wolframite NiWO₄; r²SCAN+U; single-axis rms displacement u_rms (Ni, 0 K): 0.039 angstrom; single-axis rms displacement u_rms (W, 0 K): 0.026 angstrom; single-axis rms displacement u_rms (O, 0 K): 0.052 angstrom